r2SCAN+SOC run on MgCdPt2In2 [P-4m2] finished: unit cell volume = 127.9 Å³, number of formula units Z = 1
PET-OMAD-S+D3(BJ) (machine-learned potential) run on TlNa4Cl5 [Immm] finished: unit cell volume = 461.9 Å³, number of formula units Z = 2
DFT-r2SCAN run on Nb2Ru4Mo3 [P-3m1, No. 164] finished: unit cell volume = 139.0 Å³, number of formula units Z = 1
DFT-r2SCAN run on Be4SiO6 [C222, No. 21] finished: unit cell volume (22 atoms) = 172.3 Å³, volume per atom = 7.830 Å³
MACE-MPA-0 (machine-learned potential) run on Co3Al [Immm, No. 71] finished: unit cell volume (Z = 2) = 91.70 Å³
DFT-PBEsol run on Cd2ZnS2Se [I-4m2, No. 119] finished: unit cell volume (12 atoms) = 285.9 Å³
SevenNet-0 (machine-learned potential) run on GeC2Si5 [I-4, No. 82] finished: unit cell volume = 235.6 Å³, number of formula units Z = 2
r2SCAN+rVV10 run on Na2NdAcTe4 [P2/m, No. 10] finished: unit cell volume = 276.9 Å³, number of formula units Z = 1
GAM run on HgGa4P4S [R3m, No. 160] finished: unit cell volume (hexagonal axes) = 660.3 Å³, number of atoms in the cell = 30, volume per atom = 22.01 Å³
DFT-r2SCAN run on NaLi4F6 [Cmcm, No. 63] finished: unit cell volume (Z = 4) = 402.6 Å³, volume per atom = 9.150 Å³
DFT-PBEsol run on SrCaF4 [P4/mmm] finished: unit cell volume = 87.86 Å³, number of formula units Z = 1, volume per atom = 14.64 Å³
PET-OMat-S+D3(BJ) (machine-learned potential) run on C5H5NTe3 [P-1, No. 2] finished: unit cell volume (28 atoms) = 386.0 Å³
r2SCAN+rVV10 run on VW2B6 [R-3m, No. 166] finished: unit cell volume (hexagonal axes) = 233.3 Å³, number of atoms in the cell = 27
DFT-r2SCAN run on pyrite-type MnTe2 finished: unit cell volume (12 atoms) = 336.0 Å³
DFT-r2SCAN run on Ni4Ga3Ge [Im-3m, No. 229] finished: unit cell volume (16 atoms) = 192.2 Å³
SevenNet-l3i5 (machine-learned potential) run on ordered Mo0.5W0.5O2 [Pc, No. 7] (remark: doubtful: it relaxed to a cell whose proportions differ from the given one's by over 8%) finished: unit cell volume = 140.5 Å³, number of atoms in the cell = 12
optB88-vdW run on TaWS4 [Cm] finished: unit cell volume = 227.0 Å³, number of formula units Z = 2, volume per atom = 18.91 Å³
DFT-r2SCAN run on La2Os2Ge2C [C2/m, No. 12] finished: unit cell volume = 277.1 Å³, number of formula units Z = 2
MS-PBEl run on Lu2IrCo [P4/mmm, No. 123] finished: unit cell volume = 72.62 Å³, number of atoms in the cell = 4, volume per atom = 18.15 Å³
r2SCAN+rVV10 run on CsRbTl2Cl8 [I-4, No. 82] finished: unit cell volume = 802.8 Å³, number of formula units Z = 2
CHGNet 0.3.0 (machine-learned potential) run on LiAsF6 [R-3, No. 148] finished: unit cell volume (hexagonal axes, 24 atoms) = 305.4 Å³
r2SCAN+D3(BJ) run on Ca2SCl2 [R-3m] finished: unit cell volume (hexagonal axes) = 382.9 Å³, number of formula units Z = 3
DFT-PBEsol run on NaIn2 [Cmcm, No. 63] finished: unit cell volume = 304.6 Å³, number of formula units Z = 4
DFT-r2SCAN run on SrInRhO4 [P21/c, No. 14] finished: unit cell volume (56 atoms) = 692.7 Å³